Computed values

Formula  Symmetry  Functional  Lowest zone-centre optic mode frequency (negative when imaginary) [cm-1]  Mean linear thermal expansivity at 300 K [×10⁻⁶ K⁻¹]  Gruneisen gamma at 300 K  Isobaric heat capacity at 300 K [J/(mol K)]  Absolute entropy at 298.15 K [J/(mol K)]
GaAl5P6  No. 21  r²SCAN  121.4  3.564  0.579  248.2  251.6